Simulation summary

Crystal	Space group	Theory	Result
Al7Au2Ca3	R-3m, rhombohedral	r²SCAN	mean Bader charge (Ca) 1.32 e; mean Bader charge (Au) -2.32 e; mean Bader charge (Al) 0.10 e
MnAu5	P-62m	r²SCAN	mean Bader charge (Mn) 1.09 e; mean Bader charge (Au) -0.22 e
In2NiBa	Cmcm, orthorhombic	r²SCAN	mean Bader charge (Ba) 1.19 e; mean Bader charge (Ni) -0.64 e; mean Bader charge (In) -0.27 e
Sn4InPt3Sr2	P-4m2, tetragonal	r²SCAN	mean Bader charge (Sr) 1.43 e; mean Bader charge (Pt) -1.37 e; mean Bader charge (In) 0.16 e; mean Bader charge (Sn) 0.27 e
ZnOsTh2	P2_1/m, monoclinic	r²SCAN	mean Bader charge (Th) 1.41 e; mean Bader charge (Os) -2.01 e; mean Bader charge (Zn) -0.80 e
PuRb4O5	I4/m, tetragonal	r2SCAN+U	mean Bader charge (Rb) 0.84 e; mean Bader charge (Pu) 2.60 e; mean Bader charge (O) -1.19 e
Pd2Sc	Pnma, orthorhombic	r²SCAN	mean Bader charge (Sc) 1.63 e; mean Bader charge (Pd) -0.81 e
Ru2VSc	Fm-3m, cubic	r²SCAN	mean Bader charge (Sc) 1.50 e; mean Bader charge (V) 1.05 e; mean Bader charge (Ru) -1.27 e